Simulation summary

orthorhombic BaSrMgBi2 [Cmc2_1] was studied in r²SCAN+SOC (remark: The undoped crystal's own electrons and holes change the coefficient by 10 μV/K or more up to 10¹⁹ per cm³ at 600 K and up to 10¹⁹ at 900 K, and the second set's often at heavier doping and lower temperature too. Those values, of which some even have their sign reversed, hang on the gap, and on giving electrons and holes the same relaxation time. r2SCAN usually makes a gap too narrow. HSE06 gives these bands a gap of 0.32 eV), where its intrinsic a-axis conductivity per unit relaxation time (σa/τ) at T = 300 K equals 0.0065 ×10¹⁸ per Ω m s, its intrinsic a-axis conductivity per unit relaxation time (σa/τ) at T = 600 K equals 0.29 ×10¹⁸ per Ω m s, its intrinsic a-axis conductivity per unit relaxation time (σa/τ) at T = 900 K equals 1.3 ×10¹⁸ per Ω m s, its intrinsic electrical conductivity in the b direction divided by the relaxation time at 300 K equals 0.0027 ×10¹⁸ per Ω m s, its intrinsic electrical conductivity in the b direction divided by the relaxation time at 600 K equals 0.10 ×10¹⁸ per Ω m s and its intrinsic electrical conductivity in the b direction divided by the relaxation time at 900 K equals 0.44 ×10¹⁸ per Ω m s.